Simulation summary

CsPdAgAs2 in P21/m
functional: r²SCAN
calculated density: 5.57 g/cm3
cohesive energy Ec: 2.95 eV/atom
D(EF): 0.49 per eV per atom

monoclinic NaV₂O₄ in C2/c
functional: r²SCAN+U
calculated density: 3.80 g/cm3
ΔE vs. competing phases: 44 meV/atom

cubic Nb₃As in Pm3̄n, non-spin-polarized
functional: r²SCAN
calculated density: 8.73 g/cm3
cohesive energy Ec: 5.97 eV/atom
D(EF): 0.36 per eV per atom

hexagonal RbScO₂ in P6₃/mmc
functional: r²SCAN
calculated density: 4.61 g/cm3
ΔE vs. competing phases: -27 meV/atom
cohesive energy Ec: 5.55 eV/atom

hexagonal CaAlSi in P6̄m2
functional: r²SCAN
calculated density: 2.36 g/cm3
ΔE vs. competing phases: 5 meV/atom
cohesive energy Ec: 3.89 eV/atom
D(EF): 0.36 per eV per atom

NaAuH3 in C2/m
functional: r²SCAN
calculated density: 6.45 g/cm3
ΔE vs. competing phases: 55 meV/atom
cohesive energy Ec: 2.43 eV/atom

TlScF4 in C2/c
functional: r²SCAN+rVV10
calculated density: 5.71 g/cm3
ΔE vs. competing phases: 3 meV/atom
cohesive energy Ec: 5.21 eV/atom

monoclinic GaHCl₂ in C2/c
functional: r²SCAN+D4
calculated density: 2.64 g/cm3

La2RuAlSi in Imm2
functional: r²SCAN
calculated density: 6.45 g/cm3
ΔE vs. competing phases: 157 meV/atom
cohesive energy Ec: 5.02 eV/atom
D(EF): 0.85 per eV per atom

orthorhombic SbOF in Pbcm
functional: r²SCAN+D4
calculated density: 5.12 g/cm3
ΔE vs. competing phases: 53 meV/atom

orthorhombic MnB₂O₄ in Ama2
functional: r²SCAN+U
calculated density: 3.97 g/cm3
ΔE vs. competing phases: 32 meV/atom

orthorhombic Hg(NH₂)Cl in Pmma
functional: vdW-DF3-opt2
calculated density: 5.55 g/cm3
ΔE vs. competing phases: 130 meV/atom
experiment: Hg(NH2)Cl (Pmm2): density 5.7 g/cm³ (powder, direct density measurement)

tetragonal CuI₅Br₄ in I4̄
functional: r²SCAN+rVV10
calculated density: 4.49 g/cm3
cohesive energy Ec: 1.76 eV/atom

KCrBr3 in C2/c
functional: r²SCAN
calculated density: 3.60 g/cm3
ΔE vs. competing phases: 16 meV/atom
cohesive energy Ec: 3.07 eV/atom

tetragonal HfCrGe in I4/mmm, non-spin-polarized
functional: r²SCAN
calculated density: 10.59 g/cm3
cohesive energy Ec: 4.96 eV/atom
D(EF): 0.52 per eV per atom

rhombohedral Rb₃Au₃P₂ in R3̄m
functional: r²SCAN+rVV10
calculated density: 6.68 g/cm3
ΔE vs. competing phases: -51 meV/atom
cohesive energy Ec: 3.18 eV/atom